DFT results

MACE-MPA-0 (machine-learned potential) gives spinel cadmium indate (Fd-3m, #227) (+2.4% biaxial strain parallel to (111)) (remark: without LO-TO splitting) an ω_max(Γ) of 548 1/cm.